Computed values

Task: estimate the r2SCAN+U+rVV10 result for Br<sub>6</sub>CrRh (space group C2, No. 5) (at 600 K).
Answer: median heat-carrier speed in the most thermally conductive direction 1.5 km s⁻¹ and median τ of heat-carrying phonons along the κ<sub>max</sub> direction 7.5 ps

Q: What does r2SCAN+rVV10 give for KNdS2 (space group R-3m) (at 600 K)?
A: The median heat-carrier speed in the most thermally conductive direction is 1.8 km s⁻¹ and the median τ of heat-carrying phonons along the κ<sub>max</sub> direction is 4.2 ps.

Q: What does r2SCAN give for FGaO (space group P4<sub>1</sub>2<sub>1</sub>2, No. 92) (at 600 K)?
A: The median speed of the phonons responsible for heat conduction along the hardest heat-flow direction is 1.8 km s⁻¹ and the median lifetime of phonons carrying heat along the worst-conducting direction is 4.3 ps.

Q: What does r2SCAN give for GeKNO (space group Pca2<sub>1</sub>, No. 29) (at 600 K)?
A: The median heat-carrier speed in the most thermally conductive direction is 2.7 km s⁻¹ and the median τ of heat-carrying phonons along the κ<sub>max</sub> direction is 3.6 ps.

Task: estimate the r2SCAN+rVV10 result for thorium oxytelluride (space group P4/nmm, No. 129) (at 300 K).
Answer: median heat-carrier speed in the most thermally conductive direction 1.7 km s⁻¹ and median τ of heat-carrying phonons along the κ<sub>max</sub> direction 10 ps

Q: What does r2SCAN give for CaCuN (space group P4<sub>2</sub>/mmc, No. 131) (at 600 K)?
A: The median speed of the phonons responsible for heat conduction along the hardest heat-flow direction is 2.1 km s⁻¹ and the median lifetime of phonons carrying heat along the worst-conducting direction is 3.9 ps.

Q: What does r2SCAN+rVV10 give for gold difluoride (space group Immm, No. 71) (at 300 K)?
A: The median heat-carrier speed in the most thermally conductive direction is 3.6 km s⁻¹ and the median τ of heat-carrying phonons along the κ<sub>max</sub> direction is 6.4 ps.

Q: What does r2SCAN+rVV10 give for BiCuP<sub>2</sub>Se<sub>6</sub> (space group R-3, No. 148) (at 300 K)?
A: The median heat-carrier speed in the most thermally conductive direction is 1.2 km s⁻¹ and the median τ of heat-carrying phonons along the κ<sub>max</sub> direction is 13 ps.

Task: estimate the r2SCAN+U result for CrO<sub>6</sub>ScSr<sub>3</sub> (space group R-3c, No. 167) (at 300 K).
Answer: median heat-carrier speed in the most thermally conductive direction 3.1 km s⁻¹ and median τ of heat-carrying phonons along the κ<sub>max</sub> direction 3.7 ps

Task: estimate the r2SCAN result for ortho-II YBCO6.5 (at 300 K).
Answer: median heat-carrier speed in the most thermally conductive direction 2.1 km s⁻¹ and median τ of heat-carrying phonons along the κ<sub>max</sub> direction 2.2 ps

Task: estimate the r2SCAN result for Na2PdSe2 (space group Cmc21) (at 300 K).
Answer: median heat-carrier speed in the most thermally conductive direction 2.0 km s⁻¹ and median τ of heat-carrying phonons along the κ<sub>max</sub> direction 3.6 ps

Q: What does r2SCAN+rVV10 give for Au2O(SeO3)2 (space group Pba2) (at 300 K)?
A: The median heat-carrier speed in the most thermally conductive direction is 1.7 km s⁻¹ and the median τ of heat-carrying phonons along the κ<sub>max</sub> direction is 15 ps.

Task: estimate the r2SCAN result for F<sub>12</sub>Hf<sub>3</sub>K<sub>2</sub>O (space group R-3m, No. 166) (at 300 K).
Answer: median speed of the phonons responsible for heat conduction along the hardest heat-flow direction 1.1 km s⁻¹ and median lifetime of phonons carrying heat along the worst-conducting direction 9.1 ps

Q: What does r2SCAN give for RbPt2S3 (space group R-3m) (at 300 K)?
A: The median heat-carrier speed in the most thermally conductive direction is 1.3 km s⁻¹ and the median τ of heat-carrying phonons along the κ<sub>max</sub> direction is 9.7 ps.

Q: What does r2SCAN+rVV10 give for KOTl (space group C2/m, No. 12) (at 300 K)?
A: The median heat-carrier speed in the most thermally conductive direction is 1.2 km s⁻¹ and the median τ of heat-carrying phonons along the κ<sub>max</sub> direction is 9.5 ps.

Q: What does r2SCAN give for FHfN (space group P2<sub>1</sub>/c, No. 14) (at 300 K)?
A: The median heat-carrier speed in the most thermally conductive direction is 2.7 km s⁻¹ and the median τ of heat-carrying phonons along the κ<sub>max</sub> direction is 3.0 ps.

Task: estimate the r2SCAN+U result for B<sub>2</sub>FeO<sub>4</sub> (space group P-1, No. 2) (at 600 K).
Answer: median heat-carrier speed in the most thermally conductive direction 3.5 km s⁻¹ and median τ of heat-carrying phonons along the κ<sub>max</sub> direction 1.5 ps

Task: estimate the r2SCAN result for Cu<sub>2</sub>O<sub>3</sub>Sr (space group Cmmm, No. 65) (at 600 K).
Answer: median heat-carrier speed in the most thermally conductive direction 2.9 km s⁻¹ and median τ of heat-carrying phonons along the κ<sub>max</sub> direction 1.9 ps

Task: estimate the r2SCAN+U result for LiMn3(HSeO3)6(SeO3)2 (space group R-3) (at 300 K).
Answer: v<sub>median</sub> of heat-carrying phonons 2.1 km s⁻¹

Task: estimate the r2SCAN+rVV10 result for GeTeSe (space group P21/m) (at 300 K).
Answer: median speed of the phonons responsible for heat conduction along the hardest heat-flow direction 0.97 km s⁻¹ and median lifetime of phonons carrying heat along the worst-conducting direction 13 ps

Task: estimate the r2SCAN result for Ag<sub>3</sub>Ir<sub>2</sub>LiO<sub>6</sub> (space group C2/m, No. 12) (at 300 K).
Answer: median speed of the phonons responsible for heat conduction along the hardest heat-flow direction 1.4 km s⁻¹ and median lifetime of phonons carrying heat along the worst-conducting direction 7.2 ps

Task: estimate the r2SCAN result for Ag2MgGeS4 (space group Pmn21) (at 300 K).
Answer: median speed of the phonons responsible for heat conduction along the hardest heat-flow direction 1.3 km s⁻¹ and median lifetime of phonons carrying heat along the worst-conducting direction 18 ps

Task: estimate the r2SCAN+rVV10 result for CrSSe (space group P6<sub>3</sub>mc, No. 186) (at 300 K).
Answer: median heat-carrier speed in the most thermally conductive direction 2.5 km s⁻¹ and median τ of heat-carrying phonons along the κ<sub>max</sub> direction 26 ps

Task: estimate the r2SCAN result for Al<sub>4</sub>C<sub>5</sub>Zr<sub>2</sub> (space group R-3m, No. 166) (at 300 K).
Answer: median speed of the phonons responsible for heat conduction along the hardest heat-flow direction 3.2 km s⁻¹ and median lifetime of phonons carrying heat along the worst-conducting direction 19 ps

Q: What does r2SCAN give for K2MgH4 (space group I4/mmm) (at 300 K)?
A: The median speed of the phonons responsible for heat conduction along the hardest heat-flow direction is 2.1 km s⁻¹ and the median lifetime of phonons carrying heat along the worst-conducting direction is 34 ps.

Q: What does r2SCAN+rVV10 give for monoclinic germanium phosphide (space group C2/m, No. 12) (at 600 K)?
A: The median heat-carrier speed in the most thermally conductive direction is 2.2 km s⁻¹ and the median τ of heat-carrying phonons along the κ<sub>max</sub> direction is 16 ps.

Q: What does r2SCAN+rVV10 give for As<sub>4</sub>Ga<sub>4</sub>HgSe (space group R3m, No. 160) (at 300 K)?
A: The median heat-carrier speed in the most thermally conductive direction is 1.5 km s⁻¹ and the median τ of heat-carrying phonons along the κ<sub>max</sub> direction is 9.8 ps.

Task: estimate the r2SCAN+rVV10 result for MgSe<sub>3</sub>Zr (space group P2<sub>1</sub>/m, No. 11) (at 300 K).
Answer: median heat-carrier speed in the most thermally conductive direction 1.6 km s⁻¹ and median τ of heat-carrying phonons along the κ<sub>max</sub> direction 6.0 ps

Task: estimate the r2SCAN result for AgO<sub>4</sub>Te (space group P2<sub>1</sub>/c, No. 14) (at 600 K).
Answer: median heat-carrier speed in the most thermally conductive direction 2.4 km s⁻¹ and median τ of heat-carrying phonons along the κ<sub>max</sub> direction 8.2 ps

Q: What does r2SCAN give for sodalite-type tetracalcium trialuminate (at 300 K)?
A: The v<sub>median</sub> of heat-carrying phonons is 3.3 km s⁻¹.

Q: What does r2SCAN give for O<sub>4</sub>SbSc (space group Cmmm, No. 65) (at 300 K)?
A: The median speed of the phonons responsible for heat conduction along the hardest heat-flow direction is 2.7 km s⁻¹ and the median lifetime of phonons carrying heat along the worst-conducting direction is 15 ps.

Q: What does r2SCAN+rVV10 give for Br<sub>3</sub>Cd<sub>2</sub>F (space group C2/m, No. 12) (at 300 K)?
A: The median speed of the phonons responsible for heat conduction along the hardest heat-flow direction is 0.73 km s⁻¹ and the median lifetime of phonons carrying heat along the worst-conducting direction is 25 ps.